Calculated properties

Q: What does r2SCAN give for orthorhombic Li2SiO3 (lithium metasilicate) [Cmc2_1] (at T = 600 K)?
A: The cubic anharmonic force as a percentage of the harmonic force at classical thermal displacements is 22, the four-phonon percentage of the total scattering rate of heat-carrying phonons is 13 and the percentage contribution of tunneling to thermal conductivity is 13.

Task: estimate the r2SCAN+rVV10 result for CaPbCdCl6 [P-31c].
Answer: ΔE_hull 34 meV atom⁻¹, cohesive energy 3.48 eV/atom, crystal density 3.80 g/cm3 and formation enthalpy with spin-orbit coupling -1.829 eV/atom

Task: estimate the r2SCAN result for trigonal LaHfNbO6 [P-31c] (-0.5% (0001) biaxial strain).
Answer: E(ε) − E(0) 0.671 meV atom⁻¹ and average in-plane stress (tensile positive) -1.506 GPa

Q: What does r2SCAN give for tetragonal Ni6GeTe2 [I4mm]?
A: The bulk modulus B0 is 123 GPa.

Q: What does TASK give for orthorhombic CsOCN (cesium cyanate) [Ima2]?
A: The calculated E_gap is 7.5 eV.

Q: What does LDA give for trigonal CsPbIrH6 [P3m1]?
A: The volume is 14 Å3/atom.

Q: What does r2SCAN give for MnNi2Pd8 [C2/m]?
A: The unscreened plasma frequency is 4.37 eV, the square root of the mean-square Fermi velocity is 3.65 ×10⁵ m/s, the electrical resistivity times electron MFP is 14.0 ×10⁻¹⁶ Ω m², the min. plasma freq. is 4.14 eV, the largest principal plasma frequency is 4.70 eV and the product of resistivity and electron mean free path along the most favourable axis is 13.4 ×10⁻¹⁶ Ω m².

Task: estimate the G₀W₀@r2SCAN result for monoclinic Pb3Hf2O9F2 [C2/c].
Answer: fast impact-ionisation onset E_onset (electrons, G0W0) 7.8 eV, hole energy at the onset of rapid impact ionization from G₀W₀ 3.6 eV, G0W0 quasiparticle lifetime of electrons 15 eV above the conduction band minimum 2.04 fs and calculated G0W0 quasiparticle gap used in the ionisation rate calculation 1.52 eV

Task: estimate the PBEsol result for PbSi3CGe3 [Amm2] (+2.25% biaxial strain in the (010) plane, other dimensions held).
Answer: lowest optical-branch frequency at the BZ center (negative for an imaginary mode) 45.73 cm-1

Task: estimate the r2SCAN result for tetragonal MgIn8Sn2 [P4/mmm].
Answer: calculated band gap in the presence of spin-orbit coupling 0.00 eV

Task: estimate the r2SCAN result for tetragonal LaIrGe3 [I4mm].
Answer: volume-normalised absorption cross-section of a small spherical particle in water over 400–700 nm 12 μm²/μm³ and volume-normalised absorption cross-section of a small spherical particle in water over 700–1350 nm 4.1 μm²/μm³

Q: What does r2SCAN shifted to the HSE06 gap give for orthorhombic NaMgF3 (sodium magnesium fluoride) [Cmcm]?
A: The photon energy hν at the 1 per micron onset of direct absorption is 9.30 eV, the calculated absorption edge offset above Eg is 0.05 eV, the photon energy hν at the 10 per micron onset of direct absorption is 9.80 eV, the optical absorption coefficient for vertical transitions at a wavelength of 589 nm is 0.00 per μm and the photovoltaic efficiency limit of a 0.5 μm film from direct optical transitions is 0.0 %.

Q: What does r2SCAN with HSE06 band edges give for a Ge interstitial (Ge_i) in spinel magnesium orthogermanate (remark: further charges may be stable)?
A: The ε(+4/+2) − Ev is 1.95 eV, the Ec − ε(+4/+2) is 3.28 eV, the ε(+2/+1) − Ev is 3.66 eV, the Ec − ε(+2/+1) is 1.56 eV, the ε(+1/0) − Ev is 3.71 eV and the Ec − ε(+1/0) is 1.51 eV.

Task: estimate the MACE-MPA-0 (machine-learned potential) result for trigonal CrGaF6 [P-3].
Answer: bulk modulus B0 37 GPa

Task: estimate the r2SCAN result for monoclinic Ta2VN5 [C2/m].
Answer: crystal density 8.29 g/cm3, energy relative to the most stable decomposition products 92 meV atom⁻¹, cohesive energy 6.66 eV/atom and density of states at the Fermi level 0.08 per eV per atom

Task: estimate the r2SCAN+U result for a monoclinic Li4FeSbO6(131) slab [C2].
Answer: surface energy 0.9 J m⁻²